Simulation summary

We ran r2SCAN on Co2 Pt1 Y5 [I4/mcm, No. 140] and found that its largest spin moment within a sphere is 1.19 μB and its best other order less best altermagnet is -30 meV per magnetic atom.

We ran r2SCAN on Cr1 S4 V2 [C2/m, No. 12] and found that its largest spin moment within a sphere is 2.66 μB.